DFT results

When K3CuO4 (P2/c) (temperature: 300) is calculated with Boltzmann equation in PET-MAD, on a structure that the potential relaxed and DFT didn't, the share of the lattice thermal conductivity that is tunnelling between modes at 300 K by the Boltzmann equation in a learned potential is 23.37 %, the share of the heat-carrying phonons' scattering that is by four-phonon collisions at 300 K by the Boltzmann equation in a learned potential is 14.2 %, the free path beyond which half of the heat is carried at 300 K by the Boltzmann equation in a learned potential is 10.3 nm, the lattice thermal conductivity along a at 300 K by the Boltzmann equation in a learned potential is 1.68 W/(m K), the lattice thermal conductivity along b at 300 K by the Boltzmann equation in a learned potential is 1.22 W/(m K) and the lattice thermal conductivity along c at 300 K by the Boltzmann equation in a learned potential is 1.22 W/(m K). We ran Boltzmann equation in PET-MAD, on a structure that the potential relaxed and DFT didn't on Cs2RbTlCu4Ge4Se12 (P4cc) (temperature: 300) and found that its share of the lattice thermal conductivity that is tunnelling between modes at 300 K by the Boltzmann equation in a learned potential is 50.95 %, its share of the heat-carrying phonons' scattering that is by four-phonon collisions at 300 K by the Boltzmann equation in a learned potential is 17.5 %, its free path beyond which half of the heat is carried at 300 K by the Boltzmann equation in a learned potential is 2.2 nm, its lattice thermal conductivity along a at 300 K by the Boltzmann equation in a learned potential is 0.23 W/(m K), its lattice thermal conductivity along b at 300 K by the Boltzmann equation in a learned potential is 0.23 W/(m K) and its lattice thermal conductivity along c at 300 K by the Boltzmann equation in a learned potential is 0.64 W/(m K). We ran Boltzmann equation in PET-MAD, on a structure that the potential relaxed and DFT didn't on Ba6Cu3Sn3SbSe16 (R3c) (temperature: 300) and found that its share of the lattice thermal conductivity that is tunnelling between modes at 300 K by the Boltzmann equation in a learned potential is 28.73 %, its share of the heat-carrying phonons' scattering that is by four-phonon collisions at 300 K by the Boltzmann equation in a learned potential is 6.6 %, its free path beyond which half of the heat is carried at 300 K by the Boltzmann equation in a learned potential is 41.3 nm, its lattice thermal conductivity along a at 300 K by the Boltzmann equation in a learned potential is 0.60 W/(m K), its lattice thermal conductivity along b at 300 K by the Boltzmann equation in a learned potential is 0.60 W/(m K) and its lattice thermal conductivity along c at 300 K by the Boltzmann equation in a learned potential is 0.67 W/(m K). When dialuminum trisulfide (R-3) (temperature: 300) is calculated with Boltzmann equation in PET-MAD, on a structure that the potential relaxed and DFT didn't, the share of the lattice thermal conductivity that is tunnelling between modes at 300 K by the Boltzmann equation in a learned potential is 6.86 %, the share of the heat-carrying phonons' scattering that is by four-phonon collisions at 300 K by the Boltzmann equation in a learned potential is 3.4 %, the free path beyond which half of the heat is carried at 300 K by the Boltzmann equation in a learned potential is 21.4 nm, the lattice thermal conductivity along a at 300 K by the Boltzmann equation in a learned potential is 7.36 W/(m K), the lattice thermal conductivity along b at 300 K by the Boltzmann equation in a learned potential is 7.36 W/(m K) and the lattice thermal conductivity along c at 300 K by the Boltzmann equation in a learned potential is 4.90 W/(m K). When anatase-type tantalum oxide nitride (temperature: 300) is calculated with Boltzmann equation in PET-MAD, on a structure that the potential relaxed and DFT didn't, the share of the lattice thermal conductivity that is tunnelling between modes at 300 K by the Boltzmann equation in a learned potential is 4.69 %, the share of the heat-carrying phonons' scattering that is by four-phonon collisions at 300 K by the Boltzmann equation in a learned potential is 11.8 %, the free path beyond which half of the heat is carried at 300 K by the Boltzmann equation in a learned potential is 15.4 nm, the lattice thermal conductivity along a at 300 K by the Boltzmann equation in a learned potential is 10.42 W/(m K), the lattice thermal conductivity along b at 300 K by the Boltzmann equation in a learned potential is 10.42 W/(m K) and the lattice thermal conductivity along c at 300 K by the Boltzmann equation in a learned potential is 3.05 W/(m K). When Sn19Ge4 (I-43m) (temperature: 300) is calculated with Boltzmann equation in PET-MAD, on a structure that the potential relaxed and DFT didn't, the share of the lattice thermal conductivity that is tunnelling between modes at 300 K by the Boltzmann equation in a learned potential is 2.72 %, the share of the heat-carrying phonons' scattering that is by four-phonon collisions at 300 K by the Boltzmann equation in a learned potential is 17.1 %, the free path beyond which half of the heat is carried at 300 K by the Boltzmann equation in a learned potential is 212.2 nm, the lattice thermal conductivity along a at 300 K by the Boltzmann equation in a learned potential is 4.69 W/(m K), the lattice thermal conductivity along b at 300 K by the Boltzmann equation in a learned potential is 4.69 W/(m K) and the lattice thermal conductivity along c at 300 K by the Boltzmann equation in a learned potential is 4.69 W/(m K). When BaFeN2 (C2/c) (temperature: 300) is calculated with Boltzmann equation in PET-OMat, on a structure that the potential relaxed and DFT didn't, the share of the lattice thermal conductivity that is tunnelling between modes at 300 K by the Boltzmann equation in a learned potential is 5.62 %, the share of the heat-carrying phonons' scattering that is by four-phonon collisions at 300 K by the Boltzmann equation in a learned potential is 10.8 %, the free path beyond which half of the heat is carried at 300 K by the Boltzmann equation in a learned potential is 7.6 nm, the lattice thermal conductivity along a at 300 K by the Boltzmann equation in a learned potential is 2.37 W/(m K), the lattice thermal conductivity along b at 300 K by the Boltzmann equation in a learned potential is 1.13 W/(m K) and the lattice thermal conductivity along c at 300 K by the Boltzmann equation in a learned potential is 8.14 W/(m K).